formula; space group; case; theory; result; expt.
BaAg2GaS4; I222, #23; -; DFT (r2SCAN); "wavelength of the dip in reflectivity 540 nm; R_min at the reflectivity dip 13 %"; -
BaO; P6_3/mmc, #194; -; hybrid DFT (HSE06); "optical permittivity ε_opt 3.76; index of refraction (n) 1.94; birefringence Δn 0.017; R (below E_g) 0.102; α_el 4.81 Å³ per formula unit"; BaO (Fm-3m): electronic permittivity = 4 (square of refractive index), refractive index = 1.98 (at 589 nm, made by fusion)
CaMn2Si2C; P4/mmm, #123; -; DFT (r2SCAN); "interband contribution to ε_2 at 3 eV 13; interband contribution to ε_2 at 5 eV 7.7"; -
BaPd2InGa; P4/nmm, #129; vacancy-mediated Ba self-diffusion, path: the easiest that leads in all three directions; r²SCAN on a learned potential's paths; E_m (3D) 4.01 eV; -